{"formula": "B2 Cr2 Ru5 Si1", "sg": "P4/mbm, #127", "xc": "r2SCAN", "energy above the convex hull [meV atom⁻¹]": 9, "cohesive energy E_c [eV atom⁻¹]": 5.91, "total DOS at the Fermi energy [per eV per atom]": 0.55, "Sommerfeld constant without mass enhancement [mJ/(mol K²)]": 12.9, "crystal density [g/cm3]": 9.20}
{"formula": "VMo5Si2", "sg": "P-4m2", "xc": "r2SCAN", "energy above the convex hull [meV atom⁻¹]": 0.0, "cohesive energy E_c [eV atom⁻¹]": 5.67, "total DOS at the Fermi energy [per eV per atom]": 0.48, "Sommerfeld constant without mass enhancement [mJ/(mol K²)]": 9.04, "crystal density [g/cm3]": 8.54}
{"formula": "HfTiNiRh intermetallic", "sg": "F-43m, #216", "xc": "r2SCAN", "energy above the convex hull [meV atom⁻¹]": 118, "cohesive energy E_c [eV atom⁻¹]": 5.84, "total DOS at the Fermi energy [per eV per atom]": 0.99, "Sommerfeld constant without mass enhancement [mJ/(mol K²)]": 9.36, "crystal density [g/cm3]": 10.45, "E_form (SOC) [eV atom⁻¹]": -0.565}
{"formula": "PuAs", "sg": "Pm-3m", "experiment": "PuAs (fcc, Fm-3m): density = 10.39 g/cm³", "xc": "r2SCAN", "energy above the convex hull [meV atom⁻¹]": 246, "cohesive energy E_c [eV atom⁻¹]": 4.22, "total DOS at the Fermi energy [per eV per atom]": 0.76, "Sommerfeld constant without mass enhancement [mJ/(mol K²)]": 3.58, "crystal density [g/cm3]": 11.55, "E_form (SOC) [eV atom⁻¹]": -1.116}
{"formula": "MnPd5Cu4 intermetallic", "sg": "P4/mmm, #123", "xc": "r2SCAN", "energy above the convex hull [meV atom⁻¹]": 9, "cohesive energy E_c [eV atom⁻¹]": 4.15, "total DOS at the Fermi energy [per eV per atom]": 0.33, "Sommerfeld constant without mass enhancement [mJ/(mol K²)]": 7.8, "crystal density [g/cm3]": 10.32}
{"formula": "Cu4AgAu7 intermetallic", "sg": "P-1, #2", "xc": "r2SCAN", "energy above the convex hull [meV atom⁻¹]": 38, "cohesive energy E_c [eV atom⁻¹]": 3.55, "total DOS at the Fermi energy [per eV per atom]": 0.26, "Sommerfeld constant without mass enhancement [mJ/(mol K²)]": 7.3, "crystal density [g/cm3]": 15.37, "E_form (SOC) [eV atom⁻¹]": -0.026}
{"formula": "rubidium copper cobalt bromide (RbCuCo2Br8)", "sg": "P-3, #147", "xc": "r²SCAN+U+rVV10", "energy above the convex hull [meV atom⁻¹]": 75, "total DOS at the Fermi energy [per eV per atom]": 0.20, "Sommerfeld constant without mass enhancement [mJ/(mol K²)]": 5.5, "crystal density [g/cm3]": 4.53}
{"formula": "ordered CoSb0.75As0.25", "sg": "Pmm2, #25", "xc": "r2SCAN", "energy above the convex hull [meV atom⁻¹]": 93, "cohesive energy E_c [eV atom⁻¹]": 3.71, "total DOS at the Fermi energy [per eV per atom]": 0.49, "Sommerfeld constant without mass enhancement [mJ/(mol K²)]": 2.28, "crystal density [g/cm3]": 8.78, "E_form (SOC) [eV atom⁻¹]": -0.031}
{"formula": "Sm3Bi7 intermetallic", "sg": "Immm, #71", "xc": "r²SCAN+rVV10", "remark": "4f levels left out", "energy above the convex hull [meV atom⁻¹]": 24, "total DOS at the Fermi energy [per eV per atom]": 0.54, "Sommerfeld constant without mass enhancement [mJ/(mol K²)]": 12.8, "crystal density [g/cm3]": 10.25, "E_form (SOC) [eV atom⁻¹]": -0.690}
{"formula": "La3Ni2PtZn3 intermetallic", "sg": "P-62m, #189", "xc": "r2SCAN", "energy above the convex hull [meV atom⁻¹]": 54, "cohesive energy E_c [eV atom⁻¹]": 4.00, "total DOS at the Fermi energy [per eV per atom]": 0.71, "Sommerfeld constant without mass enhancement [mJ/(mol K²)]": 15.12, "crystal density [g/cm3]": 8.36, "E_form (SOC) [eV atom⁻¹]": -0.527}
{"formula": "Zr2Ga2Al intermetallic", "sg": "P4/mbm, #127", "xc": "r2SCAN", "energy above the convex hull [meV atom⁻¹]": 39, "cohesive energy E_c [eV atom⁻¹]": 4.77, "total DOS at the Fermi energy [per eV per atom]": 0.31, "Sommerfeld constant without mass enhancement [mJ/(mol K²)]": 3.70, "crystal density [g/cm3]": 6.34}
{"formula": "strontium palladium boride (SrPd4B)", "sg": "Pnma, #62", "xc": "r2SCAN", "energy above the convex hull [meV atom⁻¹]": 0.0, "cohesive energy E_c [eV atom⁻¹]": 4.62, "total DOS at the Fermi energy [per eV per atom]": 0.27, "Sommerfeld constant without mass enhancement [mJ/(mol K²)]": 3.84, "crystal density [g/cm3]": 8.69}
{"formula": "Co5Ga2As", "sg": "Pbam", "xc": "r2SCAN", "energy above the convex hull [meV atom⁻¹]": 104, "cohesive energy E_c [eV atom⁻¹]": 4.08, "total DOS at the Fermi energy [per eV per atom]": 0.43, "Sommerfeld constant without mass enhancement [mJ/(mol K²)]": 8.16, "crystal density [g/cm3]": 9.10}
{"formula": "chromium vanadium sulfide (CrV3S6)", "sg": "P-1, #2", "xc": "r2SCAN", "energy above the convex hull [meV atom⁻¹]": 39, "cohesive energy E_c [eV atom⁻¹]": 4.67, "total DOS at the Fermi energy [per eV per atom]": 0.27, "Sommerfeld constant without mass enhancement [mJ/(mol K²)]": 6.3, "crystal density [g/cm3]": 3.88}
{"formula": "rubidium iron uranium sulfide (RbFeUS3)", "sg": "Cmcm, #63", "xc": "r2SCAN", "energy above the convex hull [meV atom⁻¹]": 0.0, "cohesive energy E_c [eV atom⁻¹]": 4.75, "total DOS at the Fermi energy [per eV per atom]": 0.35, "Sommerfeld constant without mass enhancement [mJ/(mol K²)]": 4.98, "crystal density [g/cm3]": 5.19, "E_form (SOC) [eV atom⁻¹]": -1.459}
{"formula": "yttrium cobalt aluminum germanide (Y3CoAl3Ge2)", "sg": "P-62m, #189", "xc": "r2SCAN", "energy above the convex hull [meV atom⁻¹]": 0.0, "cohesive energy E_c [eV atom⁻¹]": 4.73, "total DOS at the Fermi energy [per eV per atom]": 0.27, "Sommerfeld constant without mass enhancement [mJ/(mol K²)]": 5.67, "crystal density [g/cm3]": 5.32}
{"formula": "Mn2Al3 intermetallic", "sg": "I4/mmm, #139", "xc": "r2SCAN", "energy above the convex hull [meV atom⁻¹]": 35, "cohesive energy E_c [eV atom⁻¹]": 3.70, "total DOS at the Fermi energy [per eV per atom]": 0.34, "Sommerfeld constant without mass enhancement [mJ/(mol K²)]": 4.00, "crystal density [g/cm3]": 4.46}
{"formula": "potassium nickel plutonium sulfide (K2Ni2PuS4)", "sg": "C2/m, #12", "xc": "r2SCAN", "energy above the convex hull [meV atom⁻¹]": 33, "cohesive energy E_c [eV atom⁻¹]": 4.18, "total DOS at the Fermi energy [per eV per atom]": 0.45, "Sommerfeld constant without mass enhancement [mJ/(mol K²)]": 9.54, "crystal density [g/cm3]": 4.74, "E_form (SOC) [eV atom⁻¹]": -1.286}
{"formula": "titanium silicocarbide MAX phase (Ti3SiC2)", "experiment": "Sommerfeld coefficient = 6.42 mJ/(mol K²) (MAX phase, low-temperature heat capacity), density = 4.5 g/cm³ (312 MAX phase)", "xc": "r2SCAN", "energy above the convex hull [meV atom⁻¹]": 0.0, "cohesive energy E_c [eV atom⁻¹]": 6.59, "total DOS at the Fermi energy [per eV per atom]": 0.36, "Sommerfeld constant without mass enhancement [mJ/(mol K²)]": 5.04, "crystal density [g/cm3]": 4.51}
{"formula": "Cu2P3O10", "sg": "P21/m", "xc": "r2SCAN", "energy above the convex hull [meV atom⁻¹]": 52, "cohesive energy E_c [eV atom⁻¹]": 4.89, "total DOS at the Fermi energy [per eV per atom]": 0.14, "Sommerfeld constant without mass enhancement [mJ/(mol K²)]": 5.0, "crystal density [g/cm3]": 3.76}
{"formula": "zirconium zinc carbide (Zr8ZnC4)", "sg": "I4/m, #87", "xc": "r2SCAN", "energy above the convex hull [meV atom⁻¹]": 91, "cohesive energy E_c [eV atom⁻¹]": 6.61, "total DOS at the Fermi energy [per eV per atom]": 0.57, "Sommerfeld constant without mass enhancement [mJ/(mol K²)]": 17.4, "crystal density [g/cm3]": 6.27}
{"formula": "hafnium silicide (Hf3Si)", "sg": "I4/mmm, #139", "xc": "r2SCAN", "energy above the convex hull [meV atom⁻¹]": 323, "cohesive energy E_c [eV atom⁻¹]": 6.21, "total DOS at the Fermi energy [per eV per atom]": 0.51, "Sommerfeld constant without mass enhancement [mJ/(mol K²)]": 4.84, "crystal density [g/cm3]": 11.95, "E_form (SOC) [eV atom⁻¹]": -0.269}
{"formula": "potassium protactinium plutonium telluride (K4Pa3PuTe8)", "sg": "R-3m, #166", "xc": "r²SCAN+rVV10", "energy above the convex hull [meV atom⁻¹]": 5, "cohesive energy E_c [eV atom⁻¹]": 4.24, "total DOS at the Fermi energy [per eV per atom]": 0.50, "Sommerfeld constant without mass enhancement [mJ/(mol K²)]": 18.9, "crystal density [g/cm3]": 6.13, "E_form (SOC) [eV atom⁻¹]": -1.218}
{"formula": "BiCu2Te2", "sg": "P63/mmc", "xc": "r²SCAN+rVV10", "energy above the convex hull [meV atom⁻¹]": 96, "cohesive energy E_c [eV atom⁻¹]": 3.22, "total DOS at the Fermi energy [per eV per atom]": 0.32, "Sommerfeld constant without mass enhancement [mJ/(mol K²)]": 3.80, "crystal density [g/cm3]": 8.24, "E_form (SOC) [eV atom⁻¹]": -0.026}